Computed values

(101)-oriented Na2Cr2O7 surface (P-1), outermost layer O, subsurface NaO2, from the bulk band edges
functional: DFT (r2SCAN)
surface electron affinity: 4.86 eV

In2AlN3 (Cmc21), (110) surface, ending in N over In, from the bulk band edges
functional: DFT (r2SCAN)
surface electron affinity: 4.31 eV

(100)-oriented In3Ga2AsSb4 surface (Imm2), 4.4 Å slab
functional: r2SCAN+D4
surface electron affinity: 3.91 eV

(100)-oriented YAlGeO5 surface (Pbam), outermost layer a half-occupied layer of Al2O2, subsurface 2 O, from the bulk band edges
functional: hybrid DFT (HSE06)
surface electron affinity: 1.31 eV

(20-1)-oriented Ba2Ca(BO3)2 surface (C2/m), outermost layer BO, subsurface Ba, from the bulk band edges
functional: DFT (r2SCAN)
surface electron affinity: 0.56 eV

Cu2HgSiSSe3 (Cm), (010) surface, 12.0 Å film
functional: MS-PBEl
surface electron affinity: 4.62 eV

(001)-oriented Ba8Al10O5(BO3)12 surface (P-1), outermost layer 2 Ba, subsurface O6B, from the bulk band edges
functional: DFT (r2SCAN)
surface electron affinity: -0.40 eV

GaAl3P3As, (11-20) film, about 10 Å thick (on the ordered crystal's own axes)
functional: DFT (LDA)
electron affinity: 4.12 eV

Ag2GeO3 (Cmc21), (100) surface, ending in AgO over GeO, from the bulk band edges
functional: hybrid DFT (HSE06)
surface electron affinity: 5.24 eV

Cs2HOCl, (010)-oriented slab, approximately 9 Å thick, indexed in the unit cell of the ordered structure
functional: DFT (r2SCAN)
electron affinity: 0.81 eV

BaSn2O2(OH)2 (P21/m), (10-1) surface, ending in H (out of OH) over O (out of OH) and H, from the bulk band edges
functional: r2SCAN+rVV10
surface electron affinity: 2.05 eV

(11-20)-oriented CoPbO6At surface (P312), 5.2 Å slab
functional: hybrid DFT (HSE06)
surface electron affinity: 5.42 eV

(10-14)-oriented BaZr4(PO4)6 surface (R-3), outermost layer O, subsurface Zr2O2, from the bulk band edges
functional: DFT (r2SCAN)
surface electron affinity: 2.35 eV

Ba3Ga2N4 (Pnna), (001) surface, ending in 3 Ba over 2 N, from the bulk band edges
functional: hybrid DFT (HSE06)
surface electron affinity: -0.22 eV

(02-21)-oriented Sr4SnO6 surface (R-3c), outermost layer O, subsurface Sr2O (out of Sr2O2) and O, from the bulk band edges
functional: hybrid DFT (HSE06)
surface electron affinity: 0.77 eV

(201)-oriented Sr3CaO4 surface (Cmmm), outermost layer Sr3CaO4, subsurface Sr3CaO4, from the bulk band edges
functional: DFT (r2SCAN)
surface electron affinity: 0.22 eV

(010)-oriented La3SiN4F surface (Pnma), outermost layer La, subsurface N, from the bulk band edges
functional: DFT (r2SCAN)
surface electron affinity: 0.07 eV

(100)-oriented InAl2NP2 surface (I-4m2), 7.5 Å slab
functional: HISS
surface electron affinity: 3.72 eV

(001)-oriented AgPO3 surface (P2_1/c), outermost layer Ag, subsurface O, from the bulk band edges
functional: hybrid DFT (HSE06)
surface electron affinity: 4.09 eV

(100)-oriented Sr2BeP2 surface (Cmc2_1), 3.9 Å slab
functional: hybrid DFT (HSE06)
surface electron affinity: 2.44 eV

vacancy-ordered double perovskite Cs2TeCl6 (Fm-3m), (111) surface, 6.0 Å film
functional: PBE0@PBE
surface electron affinity: 2.60 eV

(001)-oriented Cs2WO4 surface (Pnma), outermost layer Cs, subsurface 2 O, from the bulk band edges
functional: DFT (r2SCAN)
surface electron affinity: 0.18 eV

(110)-oriented Ag2CdSiTe2Se2 surface (C2), outermost layer a half-occupied layer of Cd, subsurface Se, from the bulk band edges
functional: r2SCAN+rVV10
surface electron affinity: 4.63 eV

Al5AsSb4 (Imm2), (100) surface, 8.6 Å film
functional: MS-PBEl
surface electron affinity: 4.04 eV

(010)-oriented MnGeO4 surface (Cmmm), outermost layer O, subsurface MnGeO2, from the bulk band edges
functional: r2SCAN+U
surface electron affinity: 6.96 eV

(100)-oriented Cd2SnGeAs4 surface (I-42m), 14.7 Å slab
functional: r2SCAN+D3(BJ)-ATM
surface electron affinity: 4.90 eV

(101)-oriented ZnSnAsP surface (I2_12_12_1), outermost layer a half-occupied layer of P, subsurface Zn, from the bulk band edges
functional: hybrid DFT (HSE06)
surface electron affinity: 3.94 eV

(001)-oriented MgHf2O5 surface (Cmcm), outermost layer a half-occupied layer of MgO, subsurface O, from the bulk band edges
functional: DFT (r2SCAN)
surface electron affinity: 0.89 eV

(101)-oriented Zr2FePdBi2 surface (I-42d), outermost layer a half-occupied layer of ZrBi, subsurface Pd, from the bulk band edges
functional: hybrid DFT (HSE06)
surface electron affinity: 3.01 eV

Sr2ZrO4 (Pbam), (101) surface, ending in O over O and Sr, from the bulk band edges
functional: DFT (r2SCAN)
surface electron affinity: 0.55 eV

(11-2)-oriented C10H8Br4CdN2 surface (P2_1/c), outermost layer H (out of C5H4Br), subsurface CH (out of C3NH2), CBr (out of CdC4H2Br2), C (out of C3NH2), C2H (out of C5H4Br), N, HBr (out of HBr2) and Cd, from the bulk band edges
functional: r2SCAN+rVV10
surface electron affinity: 3.05 eV

Zn2SnSe4 (I-42m), (100) surface, ending in 2 Se over Zn2Sn, from the bulk band edges
functional: hybrid DFT (HSE06)
surface electron affinity: 4.70 eV